Calculated properties

1. cobalt diarsenide (Pnnm): r²SCAN with spin–orbit coupling (remark: The undoped crystal's own electrons and holes change the coefficient by 10 μV/K or more up to 10²¹ per cm³ at 300 K, up to 10²¹ at 600 K and up to 10²¹ at 900 K, and the second set's often at heavier doping and lower temperature too. Those values, of which some even have their sign reversed, hang on the overlap, and on giving electrons and holes the same relaxation time. r2SCAN can close a real gap. HSE06 gives these bands no gap) a-axis Seebeck coefficient α<sub>a</sub> (undoped, T = 300 K) -6 μV/K, a-axis Seebeck coefficient α<sub>a</sub> (undoped, T = 600 K) -11 μV/K, a-axis Seebeck coefficient α<sub>a</sub> (undoped, T = 900 K) -18 μV/K, thermoelectric power of the undoped crystal parallel to the b axis at room temperature -3 μV/K, thermoelectric power of the undoped crystal parallel to the b axis at 600 K -6 μV/K, thermoelectric power of the undoped crystal parallel to the b axis at 900 K -10 μV/K
2. NaPa<sub>3</sub>O<sub>8</sub> (R-3m): r²SCAN+rVV10 mass per unit volume 8.68 g cm⁻³, E<sub>coh</sub> 7.36 eV per atom
3. ZrSnO<sub>3</sub> (P2<sub>1</sub>/c), nitrogen on the oxygen site: the study of a defect in DD-RSH-CAM (in r²SCAN+rVV10's lattice) acceptor charge transition level (CTL) of the defect above E<sub>V</sub> in DD-RSH-CAM 0.40 eV, deepest defect level from the nearest band edge (DD-RSH-CAM) 0.40 eV
4. (0001)-oriented Mn<sub>2</sub>FeN<sub>3</sub> surface (P6<sub>3</sub>/mmc): RPBE *OH adsorption energy ΔE from RPBE 0.26 eV
5. I41md NbAs(101) on I41/amd GdVO4(100): r²SCAN+rVV10 (remark: this method failed a lab check: work of separation) work of separation per unit area 1.34 J m⁻²
6. CrTi<sub>6</sub>O<sub>12</sub> (P-1): r²SCAN+U average on-site harmonic force constant for chromium 359 N/m, average on-site harmonic force constant for titanium 285 N/m, average on-site harmonic force constant for oxygen 216 N/m
7. palladium monosilicide (101) [Pnma]/yttrium oxyfluoride (0001) [R-3m] interface, coincidence cell 2: r²SCAN+rVV10 with HSE06 band edges (remark: this method failed a lab check: a barrier's change between two metals on one substrate) Schottky barrier height for electrons 3.60 eV, Schottky barrier height for holes 3.06 eV
8. ferroferric oxide (Imma): r²SCAN+U spin-spiral stabilization energy relative to the most stable collinear configuration 0.0 meV per magnetic atom, portion of the energy cost of twisting the magnetic order offset by frustrated couplings 10 %, spin-spiral turn angle between the closest neighbors that turn, measured from collinear alignment 0.00 deg, turn angle per unit length of the magnetic spiral 0 ° per nm
9. Mn31MoN32 (I4/mmm): r2SCAN cell volume per atom 9 Å^3/atom
10. In3Ga2N4As (R3m), +2.25% uniaxial strain along [0001]: PET-OMAD-S (machine-learned potential) lowest optical-branch frequency at the BZ center (negative for an imaginary mode) 43.84 1/cm
11. Sb<sub>4</sub>Se<sub>3</sub> (R-3m), under 3 GPa pressure: rVV10 cell volume per atom 28 Å^3/atom
12. Cs<sub>2</sub>CaCdP<sub>2</sub> (P-4m2): r²SCAN+rVV10 hole eff. mass (ab plane) 1.4 m_0, c-axis hole mass m<sub>h</sub>,c 5.5 m_0
13. MgMnSnO<sub>4</sub> (Imma): r²SCAN+U energy above the convex hull 56 meV per atom, mass per unit volume 5.11 g cm⁻³, formation energy per atom including spin-orbit coupling -2.250 eV per atom
14. lutetium pyrosilicate (010) [C2/m] deposited on tin selenide (100) [Pnma]: r²SCAN+rVV10 with HSE06 band edges E<sub>v</sub>(Lu<sub>2</sub>Si<sub>2</sub>O<sub>7</sub>) - E<sub>v</sub>(SnSe) -3.14 eV, E<sub>c</sub>(Lu<sub>2</sub>Si<sub>2</sub>O<sub>7</sub>) - E<sub>c</sub>(SnSe) 2.60 eV
15. Rb<sub>2</sub>AuBr (Cmcm), cell parameters taken from Rb<sub>2</sub>AuCl: CAM-B3LYP (remark: without LO-TO splitting) highest-frequency Γ mode without LO–TO splitting 114 1/cm
16. Ce2Pt2Cd (P4/mbm): r2SCAN Cd-site V<sub>zz</sub> 6.20 ×10²¹ V/m², cadmium electric field gradient (EFG) asymmetry parameter 0.34